Simulation summary

We ran EAM (force field) on PtCu$_{2}$Ni (space group P4/mmm, No. 123) and found that its unit cell volume is 46.77 Å³ and its number of atoms in the cell is 4.
We ran HSE06 on Ta$_{3}$HfP$_{4}$ (space group Pm$\bar{3}$m, No. 221) and found that its unit cell volume is 130.2 Å³ and its number of atoms in the cell is 8.
When cubic perovskite barium titanium oxide is calculated with HSE06, the unit cell volume (Z = 1) is 62.90 Å³.
When Ta$_{3}$C$_{2}$Te$_{2}$ (space group P$\bar{3}$m1, No. 164) is calculated with r2SCAN+rVV10, the unit cell volume (Z = 1) is 118.2 Å³.
When antiperovskite MgCCo$_{3}$ is calculated with MACE-MPA-0 (machine-learned potential), the unit cell volume is 53.62 Å³ and the number of formula units Z is 1.
When InFeO3 (space group P63/mmc) is calculated with PET-OMat-S (machine-learned potential), the unit cell volume (10 atoms) is 123.0 Å³.
When AgWP2Se6 (space group C2) is calculated with rev-vdW-DF2, the unit cell volume is 481.5 Å³, the number of atoms in the cell is 20 and the volume per atom is 24.08 Å³.
When zinc-blende CdTe (space group F-43m) is calculated with PET-MAD-S 1.6 (machine-learned potential), the unit cell volume is 281.6 Å³ and the number of formula units Z is 4.
We ran r2SCAN+rVV10 on thorium monosilicide (ThSi) (space group Cmcm, No. 63) and found that its unit cell volume (Z = 4) is 193.7 Å³.
When B$_{3}$Al$_{5}$As$_{3}$Sb$_{5}$ (space group R3m, No. 160) is calculated with PET-OMat-S (machine-learned potential), the unit cell volume (hexagonal axes, Z = 3) is 1123 Å³.
When Sn$_{3}$Ag$_{2}$GeTe$_{6}$ (space group C2/m, No. 12) is calculated with PET-OMAD-S (machine-learned potential), the unit cell volume is 649.5 Å³ and the number of formula units Z is 2.
When K2(HCO3)F·H2O (space group P21/m) is calculated with r2SCAN+rVV10, the unit cell volume (Z = 2) is 271.0 Å³.
We ran LDA on SnV$_{3}$N (space group Pm$\bar{3}$m, No. 221) and found that its unit cell volume (Z = 1) is 61.60 Å³.
When Ni$_{7}$CoSi$_{2}$Ge$_{2}$ (space group Pm, No. 6) is calculated with PBEsol, the unit cell volume (12 atoms) is 132.1 Å³.
We ran r2SCAN+rVV10 on rubidium tellurite (Rb$_{2}$TeO$_{3}$) (space group C2/m, No. 12) and found that its unit cell volume is 543.6 Å³ and its number of atoms in the cell is 24.
When WSSe (space group R3m, No. 160) is calculated with r2SCAN+D3(BJ) (remark: doubtful), the unit cell volume (hexagonal axes, Z = 3) is 172.8 Å³.
We ran r2SCAN on TiZnSb (space group P4/nmm) and found that its unit cell volume (Z = 2) is 115.9 Å³ and its volume per atom is 19.31 Å³.
We ran r2SCAN+rVV10 on carbon ditelluride (CTe$_{2}$) (space group Pnma, No. 62) and found that its unit cell volume is 407.6 Å³ and its number of formula units Z is 4.
When Ga$_{6}$InN$_{7}$ (space group R3m, No. 160) is calculated with GFN1-xTB (tight binding), the unit cell volume (hexagonal axes) is 564.1 Å³, the number of atoms in the cell is 42 and the volume per atom is 13.43 Å³.
When GaLuF$_{6}$ (space group P4$_{2}$/mcm, No. 132) is calculated with r2SCAN, the unit cell volume (16 atoms) is 183.0 Å³.
We ran r2SCAN on GaHg$_{2}$AgS$_{4}$ (space group P4$_{2}$/n, No. 86) and found that its unit cell volume is 464.6 Å³ and its number of atoms in the cell is 16.
We ran r2SCAN+D3(BJ)-ATM on cadmium nitride (Cd$_{3}$N$_{2}$) (space group P$\bar{3}$m1, No. 164) and found that its unit cell volume is 74.80 Å³ and its number of formula units Z is 1.
We ran PET-OMAD-S (machine-learned potential) on SnNi$_{3}$ (space group Pmmn, No. 59) and found that its unit cell volume is 99.25 Å³, its number of formula units Z is 2 and its volume per atom is 12.41 Å³.
When ordered Rh$_{5}$Zn$_{0.5}$Cd$_{0.5}$ (space group I4/mmm, No. 139) is calculated with SOGGA, the unit cell volume (24 atoms) is 330.1 Å³ and the volume per atom is 13.76 Å³.
We ran PET-OMat-S (machine-learned potential) on Na$_{2}$AsPS$_{4}$ (space group P1, No. 1) and found that its unit cell volume is 197.2 Å³ and its number of atoms in the cell is 8.
We ran r2SCAN+rVV10 on Pb$_{3}$GeTe$_{3}$S (space group R3m, No. 160) and found that its unit cell volume (hexagonal axes) is 771.4 Å³, its number of formula units Z is 3 and its volume per atom is 32.14 Å³.
We ran r2SCAN on TiHfC$_{2}$ (space group Pmmn, No. 59) and found that its unit cell volume is 90.87 Å³, its number of formula units Z is 2 and its volume per atom is 11.36 Å³.
When In2Ga2AsP3 (space group C2) is calculated with PBEsol, the unit cell volume is 371.4 Å³, the number of formula units Z is 2 and the volume per atom is 23.21 Å³.
We ran PBEsol on full-Heusler Co$_{2}$MoSi and found that its unit cell volume (16 atoms) is 189.8 Å³.
When TaLaBa$_{2}$O$_{6}$ (space group R$\bar{3}$, No. 148) is calculated with PBE, the unit cell volume (hexagonal axes, Z = 3) is 496.8 Å³.
When PtTiSe$_{2}$Te$_{2}$ (space group P$\bar{3}$m1, No. 164) is calculated with r2SCAN+rVV10, the unit cell volume is 145.6 Å³, the number of atoms in the cell is 6 and the volume per atom is 24.26 Å³.
When MgNi$_{12}$Si$_{3}$ (space group P4/mmm, No. 123) is calculated with SevenNet-0 (machine-learned potential), the unit cell volume (16 atoms) is 176.7 Å³ and the volume per atom is 11.04 Å³.